r2SCAN gives Mg$_{4}$PtSr (Pmma, orthorhombic) a width of the hyperbolic frequency range of 0.00 eV and an average interband dielectric loss factor ε″ over the 800–2500 nm band of 39.

r2SCAN gives Ba$_{3}$In$_{2}$Sn$_{7}$ (R$\bar{3}$m, rhombohedral) a width of the hyperbolic frequency range of 0.00 eV and an average interband dielectric loss factor ε″ over the 800–2500 nm band of 74.

r2SCAN predicts that Pt$_{3}$Sr$_{2}$Zn$_{6}$ (P$\bar{6}$2m, hexagonal) has a width of the hyperbolic frequency range of 0.00 eV and an average interband dielectric loss factor ε″ over the 800–2500 nm band of 38.

r2SCAN gives BaPd$_{2}$Sr$_{2}$ (P4/mbm, tetragonal) a width of the hyperbolic frequency range of 0.00 eV and an average interband dielectric loss factor ε″ over the 800–2500 nm band of 27.

r2SCAN gives GaIn$_{4}$Sn$_{2}$ (R$\bar{3}$m, rhombohedral) a width of the hyperbolic frequency range of 0.00 eV and an average interband dielectric loss factor ε″ over the 800–2500 nm band of 69.

r2SCAN predicts that Cu$_{2}$Zr (P6/mmm, hexagonal) has a width of the hyperbolic frequency range of 0.00 eV and an average interband dielectric loss factor ε″ over the 800–2500 nm band of 45.

r2SCAN gives Ca$_{2}$PdSn$_{8}$ (P4/mmm, tetragonal) a width of the hyperbolic frequency range of 0.00 eV and an average interband dielectric loss factor ε″ over the 800–2500 nm band of 88.

r2SCAN gives Ge$_{3}$LaSr (Cmcm, orthorhombic) a width of the hyperbolic frequency range of 0.00 eV and an average interband dielectric loss factor ε″ over the 800–2500 nm band of 32.

r2SCAN predicts that Pt$_{6}$ScZn$_{5}$ (Cmmm, orthorhombic) has a width of the hyperbolic frequency range of 0.00 eV and an average interband dielectric loss factor ε″ over the 800–2500 nm band of 27.

r2SCAN predicts that B$_{4}$Co$_{4}$HfZr (P4/mmm, tetragonal) has a width of the hyperbolic frequency range of 0.00 eV and an average interband dielectric loss factor ε″ over the 800–2500 nm band of 18.

r2SCAN gives Ca$_{2}$S$_{4}$SrY (P2/m, monoclinic) a width of the hyperbolic frequency range of 0.00 eV and an average interband dielectric loss factor ε″ over the 800–2500 nm band of 0.64.

r2SCAN predicts that AgC$_{2}$La$_{2}$ (C2/c, monoclinic) has a width of the hyperbolic frequency range of 0.00 eV and an average interband dielectric loss factor ε″ over the 800–2500 nm band of 21.

r2SCAN gives HgLaRh (Cmcm, orthorhombic) a width of the hyperbolic frequency range of 0.00 eV and an average interband dielectric loss factor ε″ over the 800–2500 nm band of 40.

r2SCAN gives Dy$_{3}$Zn$_{11}$ (Immm, orthorhombic) a width of the hyperbolic frequency range of 0.00 eV and an average interband dielectric loss factor ε″ over the 800–2500 nm band of 40.

r2SCAN predicts that Pd$_{2}$SbSn$_{4}$ (R$\bar{3}$m, rhombohedral) has a width of the hyperbolic frequency range of 0.00 eV and an average interband dielectric loss factor ε″ over the 800–2500 nm band of 49.

r2SCAN+rVV10 gives LaS$_{4}$Sr$_{2}$Y (P2/m, monoclinic) a width of the hyperbolic frequency range of 0.00 eV and an average interband dielectric loss factor ε″ over the 800–2500 nm band of 3.3.

r2SCAN gives Ca$_{4}$Cu$_{3}$Rh (Pmm2, orthorhombic) a width of the hyperbolic frequency range of 0.00 eV and an average interband dielectric loss factor ε″ over the 800–2500 nm band of 29.

r2SCAN gives CuSe$_{2}$Ti$_{6}$ (P$\bar{6}$2m, hexagonal) a width of the hyperbolic frequency range of 0.00 eV and an average interband dielectric loss factor ε″ over the 800–2500 nm band of 44.

r2SCAN predicts that BaCu$_{2}$Sn$_{2}$ (P4/nmm, tetragonal) has a width of the hyperbolic frequency range of 0.00 eV and an average interband dielectric loss factor ε″ over the 800–2500 nm band of 22.

r2SCAN gives Cu$_{2}$HfZn$_{3}$ (P6/mmm, hexagonal) a width of the hyperbolic frequency range of 0.00 eV and an average interband dielectric loss factor ε″ over the 800–2500 nm band of 47.

r2SCAN gives BaPd$_{2}$Sc (P4/mmm, tetragonal) a width of the hyperbolic frequency range of 0.00 eV and an average interband dielectric loss factor ε″ over the 800–2500 nm band of 24.

r2SCAN gives BaCu4Si2 (Cmmm) a width of the hyperbolic frequency range of 0.00 eV and an average interband dielectric loss factor ε″ over the 800–2500 nm band of 16.

r2SCAN+rVV10 gives BaSrBiF2 (I4mm) a width of the hyperbolic frequency range of 1.99 eV and an average interband dielectric loss factor ε″ over the 800–2500 nm band of 0.05.

r2SCAN gives Ca$_{2}$Pt$_{5}$Si$_{2}$ (P4/mmm, tetragonal) a width of the hyperbolic frequency range of 0.00 eV and an average interband dielectric loss factor ε″ over the 800–2500 nm band of 40.